BeHgSe₂ in Pna2₁, Se-site F, 4a site (0.05, 0.6, 0.67), most favorable growth conditions for the defect by r2SCAN with HSE06 band edges -> E_form (E_F at midgap) 1.44 eV
Hg₂S₃Zn in Cmc2₁, S antisite on the Zn site, defect formation energy minimized over growth conditions by r2SCAN with HSE06 band edges (remark: further charges may be stable) -> E_form (E_F at midgap) 1.67 eV
CsO₁₂Se₂Ta₃ in P3̄m1, native Cs interstitial, defect formation energy minimized over growth conditions by r2SCAN with HSE06 band edges (remark: further charges may be stable) -> E_form (E_F at midgap) 2.07 eV
wurtzite-stannite Ag₂HgSe₄Sn, Ag-site Sr, defect formation energy minimized over growth conditions by r2SCAN+rVV10 with HSE06 band edges -> E_form (E_F at midgap) 0.78 eV
As₂O₈SrZn₂ in P2₁/c, Sr-site Li, defect formation energy minimized over growth conditions by r2SCAN with HSE06 band edges -> E_form (E_F at midgap) 1.50 eV
PZT 50/50 (Pb₂ZrTiO₆) in R3m, O-site Cl, 9b site (0.17, 0.83, 0.29), under growth conditions most favorable to the defect by r2SCAN with HSE06 band edges (remark: further charges may be stable) -> E_form (E_F at midgap) 2.03 eV
Sn3TeSe8 in R-3m, N on Se's site, site 18h at 0.16 0.84 0.08, in the growth that favours it most by r2SCAN+rVV10 with HSE06 band edges (remark: further charges may be stable) -> E_form (E_F at midgap) 3.49 eV
thorium nitride fluoride (ThNF) in R3̄m, N-site O, defect formation energy minimized over growth conditions by r2SCAN with HSE06 band edges (remark: further charges may be stable) -> E_form (E_F at midgap) -0.85 eV
lanthanum oxysulfate (La₂O₂(SO₄)) in C2/c, H interstitial, defect formation energy minimized over growth conditions by r2SCAN with HSE06 band edges -> E_form (E_F at midgap) 1.47 eV
InGa3As4 in P-43m, Si on Ga's site, in the growth that favours it most by r2SCAN+rVV10 with HSE06 band edges (remark: further charges may be stable) -> E_form (E_F at midgap) 0.23 eV
Ba₂O₆SrW in R3̄, O-site F, defect formation energy minimized over growth conditions by r2SCAN with HSE06 band edges (remark: further charges may be stable) -> E_form (E_F at midgap) -0.75 eV
Hg₃Rb₂S₄ in Ibam, H interstitial, defect formation energy minimized over growth conditions by r2SCAN+rVV10 with HSE06 band edges (remark: further charges may be stable) -> E_form (E_F at midgap) 0.91 eV
luzonite-type In₀.₂₅Ga₀.₇₅N, N-site C, equilibrated with the crystal's decomposition phases by r2SCAN with HSE06 band edges -> E_form (E_F at midgap) 3.15 eV
CdCu₂GeS₂Te₂ in C2, Cd-site Er, defect formation energy minimized over growth conditions by r2SCAN with HSE06 band edges (remark: further charges may be stable) -> E_form (E_F at midgap) 1.69 eV
chalcopyrite silver aluminium telluride, Ag vacancy, defect formation energy minimized over growth conditions by r2SCAN+rVV10 with HSE06 band edges -> E_form (E_F at midgap) -0.31 eV
Ag2ZnSnS4 in I-42m, Li on Zn's site, in the growth that favours it most by r2SCAN with HSE06 band edges -> E_form (E_F at midgap) 0.23 eV
AgInTe₄Zn₂ in I4̄2m, In antisite on the Zn site, defect formation energy minimized over growth conditions by r2SCAN+rVV10 with HSE06 band edges (remark: further charges may be stable) -> E_form (E_F at midgap) 0.29 eV
AgVO3·H2O in Pnma, C on O's site, site 4c at 0.12 0.25 0.95, in the growth that favours it most by r2SCAN+rVV10 with HSE06 band edges -> E_form (E_F at midgap) 7.03 eV
calcium magnesium metasilicate (CaMgSi₂O₆) in C2/c, H interstitial, defect formation energy minimized over growth conditions by r2SCAN with HSE06 band edges -> E_form (E_F at midgap) 1.27 eV
rock-salt BaS in Fm-3m, Na on Ba's site, in the growth that favours it most by r2SCAN+rVV10 with HSE06 band edges -> E_form (E_F at midgap) 0.25 eV
1T-HfS2 in P-3m1, P on S's site, in the growth that favours it most by r2SCAN+rVV10 with HSE06 band edges -> E_form (E_F at midgap) 1.56 eV
S₂Sr₃Te in Immm, Sr vacancy, 4i site at (0, 0, 0.32), under the growth conditions most favorable for the defect by r2SCAN+rVV10 with HSE06 band edges (remark: further charges may be stable) -> E_form (E_F at midgap) 1.04 eV
GaO in P41212, F on O's site, in the growth that favours it most by r2SCAN with HSE06 band edges (remark: further charges may be stable) -> E_form (E_F at midgap) 0.71 eV